Computed values

[HSE06 + spin-orbit coupling] Hf7TiO16 in P1, holes: Seebeck coefficient α for a doping density of 1e+18/cm³ at 900 K = 803 μV/K, Seebeck coefficient α for a doping density of 1e+19/cm³ at 900 K = 604 μV/K, Seebeck coefficient α for a doping density of 1e+20/cm³ at 900 K = 407 μV/K, Seebeck coefficient α for a doping density of 1e+21/cm³ at 900 K = 215 μV/K
[HSE06 + spin-orbit coupling] Pt2 S3 in R3̄m, no. 166, valence-band holes: Seebeck coefficient α for a doping density of 1e+18/cm³ at 900 K = 15 μV/K, Seebeck coefficient α for a doping density of 1e+19/cm³ at 900 K = 15 μV/K, Seebeck coefficient α for a doping density of 1e+20/cm³ at 900 K = 15 μV/K, Seebeck coefficient α for a doping density of 1e+21/cm³ at 900 K = 12 μV/K
[r²SCAN + spin-orbit coupling] C3 Ca3 Ir1 N3 in P6₃/m, no. 176, valence-band holes (remark: The undoped crystal's own electrons and holes change the coefficient by 10 μV/K or more up to 10¹⁸ per cm³ at 600 K and up to 10¹⁹ at 900 K, and the second set's often at heavier doping and lower temperature too. Those values, of which some even have their sign reversed, hang on the gap, and on giving electrons and holes the same relaxation time. r2SCAN usually makes a gap too narrow. HSE06 gives these bands a gap of 1.43 eV): Seebeck coefficient α for a doping density of 1e+18/cm³ at 900 K = -301 μV/K, Seebeck coefficient α for a doping density of 1e+19/cm³ at 900 K = 476 μV/K, Seebeck coefficient α for a doping density of 1e+20/cm³ at 900 K = 417 μV/K, Seebeck coefficient α for a doping density of 1e+21/cm³ at 900 K = 216 μV/K
[r²SCAN + spin-orbit coupling] Ba2 F1 O3 Y1 in P4/nmm, no. 129, valence-band holes: Seebeck coefficient α for a doping density of 1e+18/cm³ at 900 K = 789 μV/K, Seebeck coefficient α for a doping density of 1e+19/cm³ at 900 K = 591 μV/K, Seebeck coefficient α for a doping density of 1e+20/cm³ at 900 K = 394 μV/K, Seebeck coefficient α for a doping density of 1e+21/cm³ at 900 K = 206 μV/K
[HSE] Cu1 Dy1 Sn1 in P6₃/mmc, no. 194, valence-band holes: Seebeck coefficient α for a doping density of 1e+18/cm³ at 900 K = -10 μV/K, Seebeck coefficient α for a doping density of 1e+19/cm³ at 900 K = -10 μV/K, Seebeck coefficient α for a doping density of 1e+20/cm³ at 900 K = -10 μV/K, Seebeck coefficient α for a doping density of 1e+21/cm³ at 900 K = -10 μV/K
[HSE06 + spin-orbit coupling] layered perovskite Ca₃Ti₂O₇, valence-band holes (remark: The holes are so heavy that they may hop rather than move in bands, which the calculation assumes): Seebeck coefficient α for a doping density of 1e+18/cm³ at 900 K = 881 μV/K, Seebeck coefficient α for a doping density of 1e+19/cm³ at 900 K = 683 μV/K, Seebeck coefficient α for a doping density of 1e+20/cm³ at 900 K = 485 μV/K, Seebeck coefficient α for a doping density of 1e+21/cm³ at 900 K = 286 μV/K
[r²SCAN + spin-orbit coupling] α-ZnP2O6 in C2/c, holes: Seebeck coefficient α for a doping density of 1e+18/cm³ at 900 K = 882 μV/K, Seebeck coefficient α for a doping density of 1e+19/cm³ at 900 K = 684 μV/K, Seebeck coefficient α for a doping density of 1e+20/cm³ at 900 K = 485 μV/K, Seebeck coefficient α for a doping density of 1e+21/cm³ at 900 K = 288 μV/K
[r²SCAN + spin-orbit coupling] lizardite-1T (Mg₃Si₂O₅(OH)₄), n-type carriers: Seebeck coefficient α for a doping density of 1e+18/cm³ at 900 K = -552 μV/K, Seebeck coefficient α for a doping density of 1e+19/cm³ at 900 K = -355 μV/K, Seebeck coefficient α for a doping density of 1e+20/cm³ at 900 K = -170 μV/K
[HSE06 + spin-orbit coupling] Ag2 Cl4 Pd1 in Cmce, no. 64, valence-band holes: Seebeck coefficient α for a doping density of 1e+18/cm³ at 900 K = 744 μV/K, Seebeck coefficient α for a doping density of 1e+19/cm³ at 900 K = 546 μV/K, Seebeck coefficient α for a doping density of 1e+20/cm³ at 900 K = 350 μV/K, Seebeck coefficient α for a doping density of 1e+21/cm³ at 900 K = 164 μV/K
[HSE06 + spin-orbit coupling] K2NiF4-type Ca₂SiO₄ in I4/mmm, no. 139, n-type carriers: Seebeck coefficient α for a doping density of 1e+18/cm³ at 900 K = -572 μV/K, Seebeck coefficient α for a doping density of 1e+19/cm³ at 900 K = -375 μV/K, Seebeck coefficient α for a doping density of 1e+20/cm³ at 900 K = -187 μV/K
[r²SCAN + spin-orbit coupling] F3 O1 Sb1 in P1̄, no. 2, n-type carriers: Seebeck coefficient α for a doping density of 1e+18/cm³ at 900 K = -596 μV/K, Seebeck coefficient α for a doping density of 1e+19/cm³ at 900 K = -399 μV/K, Seebeck coefficient α for a doping density of 1e+20/cm³ at 900 K = -209 μV/K, Seebeck coefficient α for a doping density of 1e+21/cm³ at 900 K = -65 μV/K
[r²SCAN + spin-orbit coupling] Ga2SbS4 in P4/nnc, electrons: Seebeck coefficient α for a doping density of 1e+18/cm³ at 900 K = -741 μV/K, Seebeck coefficient α for a doping density of 1e+19/cm³ at 900 K = -543 μV/K, Seebeck coefficient α for a doping density of 1e+20/cm³ at 900 K = -344 μV/K, Seebeck coefficient α for a doping density of 1e+21/cm³ at 900 K = -141 μV/K
[r²SCAN + spin-orbit coupling] SrCa3O4 in Pm-3m, holes: Seebeck coefficient α for a doping density of 1e+18/cm³ at 900 K = 848 μV/K, Seebeck coefficient α for a doping density of 1e+19/cm³ at 900 K = 650 μV/K, Seebeck coefficient α for a doping density of 1e+20/cm³ at 900 K = 452 μV/K, Seebeck coefficient α for a doping density of 1e+21/cm³ at 900 K = 259 μV/K
[HSE06 + spin-orbit coupling] Ga2 S1 Te3 Zn1 in P1, no. 1, n-type carriers: Seebeck coefficient α for a doping density of 1e+18/cm³ at 900 K = -509 μV/K, Seebeck coefficient α for a doping density of 1e+19/cm³ at 900 K = -319 μV/K, Seebeck coefficient α for a doping density of 1e+20/cm³ at 900 K = -176 μV/K
[HSE06 + spin-orbit coupling] NbVO5 in P4/nmm, holes: Seebeck coefficient α for a doping density of 1e+18/cm³ at 900 K = 845 μV/K, Seebeck coefficient α for a doping density of 1e+19/cm³ at 900 K = 646 μV/K, Seebeck coefficient α for a doping density of 1e+20/cm³ at 900 K = 448 μV/K, Seebeck coefficient α for a doping density of 1e+21/cm³ at 900 K = 251 μV/K
[HSE06 + spin-orbit coupling] Cu1 K5 Sb2 in R3̄m, no. 166, valence-band holes: Seebeck coefficient α for a doping density of 1e+18/cm³ at 900 K = 716 μV/K, Seebeck coefficient α for a doping density of 1e+19/cm³ at 900 K = 522 μV/K, Seebeck coefficient α for a doping density of 1e+20/cm³ at 900 K = 328 μV/K, Seebeck coefficient α for a doping density of 1e+21/cm³ at 900 K = 155 μV/K
[HSE06 + spin-orbit coupling] Ag2 Ge1 Hg1 S4 in I4̄2m, no. 121, valence-band holes: Seebeck coefficient α for a doping density of 1e+18/cm³ at 900 K = 760 μV/K, Seebeck coefficient α for a doping density of 1e+19/cm³ at 900 K = 570 μV/K, Seebeck coefficient α for a doping density of 1e+20/cm³ at 900 K = 373 μV/K, Seebeck coefficient α for a doping density of 1e+21/cm³ at 900 K = 188 μV/K
[HSE06 + spin-orbit coupling] Bi1 S3 Y1 in P2₁/m, no. 11, valence-band holes: Seebeck coefficient α for a doping density of 1e+18/cm³ at 900 K = 618 μV/K, Seebeck coefficient α for a doping density of 1e+19/cm³ at 900 K = 420 μV/K, Seebeck coefficient α for a doping density of 1e+20/cm³ at 900 K = 230 μV/K, Seebeck coefficient α for a doping density of 1e+21/cm³ at 900 K = 89 μV/K
[HSE06 + spin-orbit coupling] Au1 K1 S1 in Cmcm, no. 63, valence-band holes: Seebeck coefficient α for a doping density of 1e+18/cm³ at 900 K = 750 μV/K, Seebeck coefficient α for a doping density of 1e+19/cm³ at 900 K = 552 μV/K, Seebeck coefficient α for a doping density of 1e+20/cm³ at 900 K = 357 μV/K, Seebeck coefficient α for a doping density of 1e+21/cm³ at 900 K = 177 μV/K
[HSE06 + spin-orbit coupling] Hf2Ru3Sb2 in R3m, holes: Seebeck coefficient α for a doping density of 1e+18/cm³ at 900 K = 548 μV/K, Seebeck coefficient α for a doping density of 1e+19/cm³ at 900 K = 418 μV/K, Seebeck coefficient α for a doping density of 1e+20/cm³ at 900 K = 230 μV/K, Seebeck coefficient α for a doping density of 1e+21/cm³ at 900 K = 83 μV/K
[r²SCAN + spin-orbit coupling] ScSi4B18C in C2/m, holes (remark: The undoped crystal's own electrons and holes change the coefficient by 10 μV/K or more up to 10¹⁸ per cm³ at 900 K, and the second set's often at heavier doping and lower temperature too. Those values hang on the gap, and on giving electrons and holes the same relaxation time. r2SCAN usually makes a gap too narrow): Seebeck coefficient α for a doping density of 1e+18/cm³ at 900 K = 660 μV/K, Seebeck coefficient α for a doping density of 1e+19/cm³ at 900 K = 536 μV/K, Seebeck coefficient α for a doping density of 1e+20/cm³ at 900 K = 339 μV/K, Seebeck coefficient α for a doping density of 1e+21/cm³ at 900 K = 150 μV/K
[HSE06 + spin-orbit coupling] Ge2 P2 S6 in Pc, no. 7, valence-band holes: Seebeck coefficient α for a doping density of 1e+18/cm³ at 900 K = 743 μV/K, Seebeck coefficient α for a doping density of 1e+19/cm³ at 900 K = 545 μV/K, Seebeck coefficient α for a doping density of 1e+20/cm³ at 900 K = 347 μV/K, Seebeck coefficient α for a doping density of 1e+21/cm³ at 900 K = 154 μV/K
[r²SCAN + spin-orbit coupling] S3 Sb1 Tl3 in R3m, no. 160, n-type carriers: Seebeck coefficient α for a doping density of 1e+18/cm³ at 900 K = -642 μV/K, Seebeck coefficient α for a doping density of 1e+19/cm³ at 900 K = -447 μV/K, Seebeck coefficient α for a doping density of 1e+20/cm³ at 900 K = -256 μV/K, Seebeck coefficient α for a doping density of 1e+21/cm³ at 900 K = -100 μV/K
[r²SCAN + spin-orbit coupling] Cd1 Cu2 S1 Se3 Si1 in Cm, no. 8, valence-band holes (remark: The undoped crystal's own electrons and holes change the coefficient by 10 μV/K or more up to 10¹⁸ per cm³ at 900 K, and the second set's often at heavier doping and lower temperature too. Those values hang on the gap, and on giving electrons and holes the same relaxation time. r2SCAN usually makes a gap too narrow. HSE06 gives these bands a gap of 1.64 eV): Seebeck coefficient α for a doping density of 1e+18/cm³ at 900 K = 478 μV/K, Seebeck coefficient α for a doping density of 1e+19/cm³ at 900 K = 578 μV/K, Seebeck coefficient α for a doping density of 1e+20/cm³ at 900 K = 386 μV/K, Seebeck coefficient α for a doping density of 1e+21/cm³ at 900 K = 202 μV/K